compound	space group	method	result
ZnTaN₂	I4₁/amd	r2SCAN+SOC	density of states within about 0.2 eV of the Fermi energy 0.208 states/eV per atom
hexagonal lithium iodate	-	r2SCAN+U	total magnetic moment per atom 0.0 Bohr magnetons per atom